According to SevenNet-0 (machine-learned potential), orthorhombic scandium tantalate (ScTaO₄) [Cmc2₁, no. 36] has a conventional cell volume (Z = 4) of 313.2 Å³.